## hafnon (HfSiO4), La(Hf)–F(O)
HSE results
donor level (+1/0) above Ev: 0.26 eV
donor level (+1/0) below Ec: 6.98 eV